{"compound": "B19 MoIr", "space_group": "Pmma", "method": "MACE-MPA-0 (machine-learned potential)", "cell volume V (4 atoms) [Å³]": 59.52}
{"compound": "In3S4", "space_group": "C2/m", "method": "HSE12s", "cell volume V (14 atoms) [Å³]": 321.6}
{"compound": "Ti3Nb3Sb2", "space_group": "R32", "method": "DFT (r2SCAN)", "cell volume V (hexagonal axes) [Å³]": 431.8, "number of formula units Z": 3}
{"compound": "Ag2S3Si", "space_group": "P21/c", "method": "SevenNet-0 (machine-learned potential)", "cell volume V [Å³]": 541.1, "number of formula units Z": 4, "volume per atom [Å³]": 22.55}
{"compound": "Y6CSb2S3", "space_group": "C2/m", "method": "DFT (r2SCAN)", "cell volume V (Z = 2) [Å³]": 581.1}
{"compound": "CCaF4Zr2", "space_group": "P-3m1", "method": "r²SCAN+rVV10", "cell volume V (Z = 1) [Å³]": 107.4, "volume per atom [Å³]": 13.42}
{"compound": "Au3Cu4Zn2", "space_group": "P-1", "method": "DFT (r2SCAN)", "cell volume V [Å³]": 126.5, "number of formula units Z": 1}
{"compound": "Cl4F4KRb3", "space_group": "Amm2", "method": "HSE03", "cell volume V [Å³]": 601.9, "number of formula units Z": 2}
{"compound": "Ruddlesden-Popper Ba2ZrO4", "space_group": "I4/mmm", "method": "SevenNet-0 (machine-learned potential)", "cell volume V (Z = 2) [Å³]": 245.7}
{"compound": "AlInMgO4", "space_group": "R3m", "method": "DFT (r2SCAN)", "cell volume V (hexagonal axes, Z = 3) [Å³]": 233.8, "volume per atom [Å³]": 11.13}
{"compound": "Hf2Sn", "space_group": "I4/mcm", "method": "OFR2", "cell volume V (12 atoms) [Å³]": 259.3}
{"compound": "Ga2RuIr", "space_group": "Fm-3m", "method": "SevenNet-l3i5 (machine-learned potential)", "cell volume V [Å³]": 225.0, "number of formula units Z": 4, "volume per atom [Å³]": 14.06}